[DFT-r2SCAN] RuCo₃Sc₂ in P6₃/mmc: ρ = 7.10 g/cm³
[DFT-r2SCAN] Hg₃Dy₂ in R-3m: ρ = 12.49 g/cm³, energy relative to competing phases = 80 meV/atom, DOS at EF = 0.38 per eV per atom
[a learned potential] amorphous Si₀.₄₃La₀.₃₇Ta₀.₂O₀.₉₇₈N₀.₆₂₅: mass density = 5.517 g/cm³, number of atoms per unit volume = 69.708 atoms/nm³, average cation coordination number = 5.468
[DFT-r2SCAN] BeRh₂Ru₂Si₂ in Pnma: ρ = 9.17 g/cm³, energy relative to competing phases = 63 meV/atom, atomization energy per atom = 5.88 eV/atom, DOS at EF = 0.41 per eV per atom
[DFT-r2SCAN] Ru₂Ti in P2₁/m: ρ = 9.78 g/cm³, energy relative to competing phases = 35 meV/atom, atomization energy per atom = 6.28 eV/atom, DOS at EF = 0.45 per eV per atom
[DFT-r2SCAN] V₂ScYO₈ in I-4m2: ρ = 4.02 g/cm³, energy relative to competing phases = 17 meV/atom, atomization energy per atom = 6.53 eV/atom
[r²SCAN+rVV10] amorphous 90.5Al₂O₃–9.5HfO₂ (mol%) (remark: a learned potential made the glass): mass density = 3.628 g/cm³, Young's modulus = 170.985 GPa, average cation coordination number = 4.717, average distance between bonded atoms = 1.831 angstrom, formation energy per atom (E_form) = -3.255 eV/atom
[r²SCAN+rVV10] Zr2SeS2 in Fddd: ρ = 5.10 g/cm³, energy relative to competing phases = 16 meV/atom, atomization energy per atom = 5.94 eV/atom, DOS at EF = 0.45 per eV per atom
[DFT-r2SCAN] Sc₉Sb₃N₈ in P3m1: ρ = 4.63 g/cm³, energy relative to competing phases = 63 meV/atom, atomization energy per atom = 5.90 eV/atom, DOS at EF = 0.18 per eV per atom
[r²SCAN+rVV10] amorphous Hf₀.₈₅Sc₀.₁₅O₀.₇₇N₀.₇₇ (remark: a learned potential made the glass): mass density = 9.28 g/cm³
[DFT-r2SCAN] Ca₄AsSe₂Cl in I4/mmm: ρ = 3.415 g/cm³, mean nearest-neighbour (NN) spacing = 2.906 angstrom, a-axis lattice constant = 5.890 angstrom, c-axis lattice parameter = 12.02 angstrom, average nearest-neighbor distance around Se (CN = 6) = 2.968 angstrom
[DFT-r2SCAN] zinc-blende InSb in F-43m, +2% uniaxial strain along [110]: ρ = 5.526 g/cm³, mean nearest-neighbour (NN) spacing = 2.841 angstrom, d_min(In–first shell) = 2.841 angstrom, d_max from In to its first coordination shell = 2.855 angstrom, average Poisson strain = -0.527 %; vs measured: unstrained InSb (zincblende, F-43m): density = 5.7751 g/cm³ (300 K)
[DFT-PBEsol] In₂ZnLi₂Se₄S in Cm: ρ = 4.492 g/cm³, mean nearest-neighbour (NN) spacing = 2.438 angstrom, a-axis lattice constant = 21.21 angstrom, lattice parameter b = 4.088 angstrom, c-axis lattice parameter = 5.820 angstrom, conventional-cell β = 105.8 °
[r²SCAN+rVV10] AuSnTe3 in P-1: ρ = 7.17 g/cm³
[DFT-PBEsol] Y2ZnSnN4 in Pm: ρ = 5.579 g/cm³, mean nearest-neighbour (NN) spacing = 2.124 angstrom, a-axis lattice constant = 4.742 angstrom, lattice parameter b = 3.724 angstrom, c-axis lattice parameter = 7.044 angstrom, conventional-cell β = 90.94 °
[r²SCAN+rVV10] SiAs₂Se₇ in P-1: ρ = 4.29 g/cm³, energy relative to competing phases = 25 meV/atom, atomization energy per atom = 3.18 eV/atom